First-principles data

1. Ba-Mg-Ga-Sn compound Ba2MgGa4Sn3 (P-4m2): r2SCAN meta-GGA DOS(E_F) 0.34 per eV per atom
2. Ca-Pt-Au compound Ca3Pt2Au (Cmmm): r2SCAN meta-GGA DOS(E_F) 0.28 per eV per atom
3. CuTi2Se4 (copper titanium selenide) (C2/m): r2SCAN meta-GGA DOS(E_F) 0.53 per eV per atom
4. YbFe2Si2 (ytterbium iron silicide) (I4/mmm): r2SCAN meta-GGA DOS(E_F) 0.87 per eV per atom
5. Pr2Sc3Si4 (praseodymium scandium silicide) (Pnma): r2SCAN meta-GGA DOS(E_F) 0.79 per eV per atom
6. Sm3Ru2Ge2 (Pbcm): r2SCAN meta-GGA DOS(E_F) 0.34 per eV per atom
7. Sr-Ag-Zn compound Sr2Ag5Zn5 (Pmmm): r2SCAN meta-GGA DOS(E_F) 0.39 per eV per atom
8. Ti3V3Ge5 (titanium vanadium germanide) (C2/m): r2SCAN meta-GGA DOS(E_F) 0.43 per eV per atom